tetragonal BaCo2P4 (I4/mmm, #139) was studied in r²SCAN, where its unit cell volume equals 241.2 Å³ and its number of atoms in the cell equals 14.
δ-AuSn (P63/mmc) was studied in GGA-PBEsol, where its unit cell volume equals 90.11 Å³ and its number of formula units Z equals 2.